DFT-r2SCAN gives Ni₂CuB₂ (nickel copper boride) (P4/mbm) (remark: metallic, and in good metals electrons carry most of the heat) a bulk over shear modulus of 2.72, a longitudinal sound speed of 6.95 km/s, a transverse sound speed of 3.46 km/s, a mean sound speed of 3.88 km/s, a Debye temperature of 567 K and a minimum lattice thermal conductivity of 1.9 W/(m K).
r²SCAN+rVV10 gives Ba₂GaSe₄ (barium gallium selenide) (P2₁/c) a bulk over shear modulus of 2.14, a longitudinal sound speed of 3.35 km/s, a transverse sound speed of 1.80 km/s, a mean sound speed of 2.01 km/s, a Debye temperature of 192 K and a minimum lattice thermal conductivity of 0.40 W/(m K).
r²SCAN+rVV10 gives CuK₃P₂S₇ (P2₁/c) a bulk over shear modulus of 3.07, a longitudinal sound speed of 3.63 km/s, a transverse sound speed of 1.73 km/s, a mean sound speed of 1.94 km/s, a Debye temperature of 199 K and a minimum lattice thermal conductivity of 0.47 W/(m K).
DFT-r2SCAN gives Pd₂PtAs (palladium platinum arsenide) (Cmcm) (remark: metallic, and in good metals electrons carry most of the heat) a bulk over shear modulus of 6.47, a longitudinal sound speed of 4.04 km/s, a transverse sound speed of 1.45 km/s, a mean sound speed of 1.64 km/s, a Debye temperature of 196 K and a minimum lattice thermal conductivity of 0.62 W/(m K).
DFT-r2SCAN predicts that BaAl₂P₂ (barium aluminum phosphide) (P2₁/c) has a bulk over shear modulus of 1.56, a longitudinal sound speed of 5.14 km/s, a transverse sound speed of 3.02 km/s, a mean sound speed of 3.35 km/s, a Debye temperature of 344 K and a minimum lattice thermal conductivity of 0.74 W/(m K).
DFT-r2SCAN gives intermetallic Mg₄IrPtSn₂ (P6̄m2) (remark: metallic, and in good metals electrons carry most of the heat) a bulk over shear modulus of 2.01, a longitudinal sound speed of 4.61 km/s, a transverse sound speed of 2.52 km/s, a mean sound speed of 2.81 km/s, a Debye temperature of 312 K and a minimum lattice thermal conductivity of 0.75 W/(m K).
r²SCAN+rVV10 predicts that ordered Sr₀.₅Ca₀.₅Se₀.₅S₀.₅ (R3m) has a bulk over shear modulus of 1.49, a longitudinal sound speed of 5.23 km/s, a transverse sound speed of 3.11 km/s, a mean sound speed of 3.44 km/s, a Debye temperature of 344 K and a minimum lattice thermal conductivity of 0.72 W/(m K).
DFT-r2SCAN predicts that X1-neodymium monosilicate has a bulk over shear modulus of 2.14, a longitudinal sound speed of 5.58 km/s, a transverse sound speed of 2.99 km/s, a mean sound speed of 3.34 km/s, a Debye temperature of 414 K and a minimum lattice thermal conductivity of 1.1 W/(m K).
DFT-r2SCAN gives ScZrCoSi₂ (scandium zirconium cobalt silicide) (C2/m) (remark: metallic, and in good metals electrons carry most of the heat) a bulk over shear modulus of 1.45, a longitudinal sound speed of 7.20 km/s, a transverse sound speed of 4.32 km/s, a mean sound speed of 4.77 km/s, a Debye temperature of 565 K and a minimum lattice thermal conductivity of 1.4 W/(m K).
DFT-r2SCAN predicts that intermetallic Ca₂In₂Ga (C2/m) (remark: metallic, and in good metals electrons carry most of the heat) has a bulk over shear modulus of 1.57, a longitudinal sound speed of 4.13 km/s, a transverse sound speed of 2.43 km/s, a mean sound speed of 2.69 km/s, a Debye temperature of 268 K and a minimum lattice thermal conductivity of 0.56 W/(m K).
DFT-r2SCAN gives CaRuO4 (P-1) a bulk over shear modulus of 2.07, a longitudinal sound speed of 5.56 km/s, a transverse sound speed of 3.02 km/s, a mean sound speed of 3.37 km/s, a Debye temperature of 429 K and a minimum lattice thermal conductivity of 1.2 W/(m K).
DFT-r2SCAN predicts that Sm₃CuSnS₇ (samarium copper tin sulfide) (P6₃) has a bulk over shear modulus of 2.16, a longitudinal sound speed of 4.30 km/s, a transverse sound speed of 2.30 km/s, a mean sound speed of 2.57 km/s, a Debye temperature of 272 K and a minimum lattice thermal conductivity of 0.63 W/(m K).
DFT-r2SCAN gives intermetallic ScZrMnCo₃ (R3m) (remark: metallic, and in good metals electrons carry most of the heat) a bulk over shear modulus of 2.49, a longitudinal sound speed of 5.32 km/s, a transverse sound speed of 2.72 km/s, a mean sound speed of 3.05 km/s, a Debye temperature of 375 K and a minimum lattice thermal conductivity of 1.0 W/(m K).
DFT-r2SCAN predicts that intermetallic Ti₃Cu₂In₃ (P6̄2m) (remark: metallic, and in good metals electrons carry most of the heat) has a bulk over shear modulus of 1.71, a longitudinal sound speed of 5.17 km/s, a transverse sound speed of 2.96 km/s, a mean sound speed of 3.29 km/s, a Debye temperature of 379 K and a minimum lattice thermal conductivity of 0.92 W/(m K).
r²SCAN+rVV10 predicts that CaMgAsBr (R-3m) has a bulk over shear modulus of 1.66, a longitudinal sound speed of 3.95 km/s, a transverse sound speed of 2.28 km/s, a mean sound speed of 2.54 km/s, a Debye temperature of 253 K and a minimum lattice thermal conductivity of 0.53 W/(m K).
DFT-r2SCAN gives intermetallic Y₅NiRu₄ (P4/mmm) (remark: metallic, and in good metals electrons carry most of the heat) a bulk over shear modulus of 2.29, a longitudinal sound speed of 4.79 km/s, a transverse sound speed of 2.52 km/s, a mean sound speed of 2.81 km/s, a Debye temperature of 312 K and a minimum lattice thermal conductivity of 0.76 W/(m K).
r²SCAN+U gives Na2NiFeF7 (Imma) a bulk over shear modulus of 1.83, a longitudinal sound speed of 5.68 km/s, a transverse sound speed of 3.19 km/s, a mean sound speed of 3.55 km/s, a Debye temperature of 456 K and a minimum lattice thermal conductivity of 1.2 W/(m K).
r²SCAN+rVV10 predicts that C₂₄H₁₆Cd₂N₁₄O₆ (P1̄) has a bulk over shear modulus of 3.19, a longitudinal sound speed of 3.30 km/s, a transverse sound speed of 1.55 km/s, a mean sound speed of 1.75 km/s, a Debye temperature of 237 K and a minimum lattice thermal conductivity of 0.74 W/(m K).
DFT-r2SCAN predicts that intermetallic Sc₃AgGa₂ (P4/mmm) (remark: metallic, and in good metals electrons carry most of the heat) has a bulk over shear modulus of 3.14, a longitudinal sound speed of 4.70 km/s, a transverse sound speed of 2.22 km/s, a mean sound speed of 2.50 km/s, a Debye temperature of 278 K and a minimum lattice thermal conductivity of 0.71 W/(m K).
DFT-r2SCAN predicts that Sc3Ru2PtGa3 (P-62m) (remark: metallic, and in good metals electrons carry most of the heat) has a bulk over shear modulus of 3.68, a longitudinal sound speed of 4.78 km/s, a transverse sound speed of 2.13 km/s, a mean sound speed of 2.41 km/s, a Debye temperature of 279 K and a minimum lattice thermal conductivity of 0.76 W/(m K).
DFT-r2SCAN gives Zr6IrSe2 (P-62m) (remark: metallic, and in good metals electrons carry most of the heat) a bulk over shear modulus of 2.01, a longitudinal sound speed of 5.14 km/s, a transverse sound speed of 2.81 km/s, a mean sound speed of 3.13 km/s, a Debye temperature of 344 K and a minimum lattice thermal conductivity of 0.81 W/(m K).
DFT-r2SCAN gives intermetallic Hf₄PdAg (P4/mmm) (remark: metallic, and in good metals electrons carry most of the heat) a bulk over shear modulus of 2.59, a longitudinal sound speed of 3.92 km/s, a transverse sound speed of 1.98 km/s, a mean sound speed of 2.22 km/s, a Debye temperature of 244 K and a minimum lattice thermal conductivity of 0.60 W/(m K).
DFT-r2SCAN gives intermetallic Sr₃Rh₄Al₁₂ (P6₃/mmc) (remark: metallic, and in good metals electrons carry most of the heat) a bulk over shear modulus of 1.49, a longitudinal sound speed of 6.39 km/s, a transverse sound speed of 3.80 km/s, a mean sound speed of 4.21 km/s, a Debye temperature of 481 K and a minimum lattice thermal conductivity of 1.1 W/(m K).
r²SCAN+rVV10 gives C₁₂H₂₄N₂O₆S₂V (P1) a bulk over shear modulus of 2.26, a longitudinal sound speed of 3.77 km/s, a transverse sound speed of 1.99 km/s, a mean sound speed of 2.23 km/s, a Debye temperature of 321 K and a minimum lattice thermal conductivity of 1.0 W/(m K).